GGA-PBE predicts that cubic Au4Cs2Si [F-43m] has a unit-cell volume (28 atoms) of 868.8 Å³ and a volume per atom of 31.03 Å³.

r2SCAN+U gives orthorhombic sodium ozonide (NaO3) [Imm2] a unit-cell volume of 103.5 Å³ and a number of formula units Z of 2.

r2SCAN+D3(BJ) gives HfZr3O8 [Pmm2] a unit-cell volume of 305.0 Å³, a number of formula units Z of 2 and a volume per atom of 12.71 Å³.

PET-OMat-S (machine-learned potential) gives HfTi2Si3 [P-1] a unit-cell volume (12 atoms) of 189.1 Å³.

r²SCAN gives HfAl8 [I4/mmm] a unit-cell volume (18 atoms) of 298.2 Å³ and a volume per atom of 16.57 Å³.

r²SCAN predicts that tetragonal GeC4 [I41/a] has a unit-cell volume (Z = 4) of 156.8 Å³.

GGA-PBEsol predicts that B1 hafnium monocarbide (remark: doubtful) has a unit-cell volume of 97.66 Å³ and a number of formula units Z of 4.

r²SCAN gives LaMgPdSi2 [I-4m2] a unit-cell volume (10 atoms) of 193.3 Å³.